Calculated properties

CsAuS2O8 in No. 14 | DFT-r2SCAN | unit cell volume (Z = 4): 793.4 Å³
Li3N in No. 221 | CHGNet 0.3.0 (machine-learned potential) | unit cell volume (Z = 1): 60.74 Å³ | volume per atom: 15.18 Å³